crystal & space group & case & theory & remark & result \\
\hline
Os(10-10)/ML HfS$_2$ & - & - & r²SCAN+rVV10 & the sheet didn't stay whole & unrelaxed interfacial cleavage energy 1.822 J/m^2; monolayer–substrate separation 2.044 Å; contact work function 5.206 eV; change in vacuum level upon adsorption of the 2D material -0.119 eV \\
monoclinic Ag$_2$Au$_3$In & C2 & - & mBEEF & - & DOS near E$_F$ (about ±0.2 eV) 0.310 states/eV per atom \\
rhombohedral Be$_3$CdSe$_2$Te$_2$ & R3m & - & PET-MAD-S 1.6 (machine-learned potential) & - & cell volume per atom 23 Å^3/atom \\
HfNi2Si2 & I4/mmm & +1% uniaxial strain along [001] & PBEsol & - & cell volume per atom 13 Å^3/atom \\